First-principles data

* Sb2AsSe2 (C2/m): r²SCAN cell volume V (20 atoms) 553.8 Å³
* Ag2Ba2Se3 (silver barium selenide) (R-3m): GGA-PBE unit cell volume (hexagonal axes, 21 atoms) 626.4 Å³
* beta-MoSi2: PET-MAD-S 1.6 (machine-learned potential) unit cell volume (9 atoms) 119.1 Å³, volume per atom 13.24 Å³
* CsS3SeTi2 (R-3m): GGA-PBE unit-cell volume (hexagonal axes, 42 atoms) 1076 Å³, volume per atom 25.62 Å³
* Ti5MoGa3 (P63/mcm): r²SCAN cell volume (Z = 2) 283.5 Å³, volume per atom 15.75 Å³
* Ta4Mo3 intermetallic (R-3m): r²SCAN unit-cell volume (hexagonal axes) 353.5 Å³, number of atoms in the cell 21
* CaTe3 (calcium telluride) (P3121): r²SCAN cell volume V (Z = 3) 406.4 Å³
* AgRhCl6 (silver rhodium chloride) (C2/m): r2SCAN+rVV10 unit cell volume (16 atoms) 393.1 Å³
* Gd2Ni4GaP3 (gadolinium nickel gallium phosphide) (P4mm): r²SCAN cell volume 146.5 Å³, number of atoms in the cell 10, volume per atom 14.65 Å³
* SrLaNiO4 (strontium lanthanum nickel oxide) (Cmcm): PBE+U unit cell volume (28 atoms) 373.2 Å³
* CoNiSi4 (cobalt nickel silicide) (P4/mmm): GGA-PBEsol conventional cell volume 75.86 Å³, number of atoms in the cell 6
* Ba3ZnRu2O9 (P63/mmc): r²SCAN cell volume 410.4 Å³, number of atoms in the cell 30, volume per atom 13.68 Å³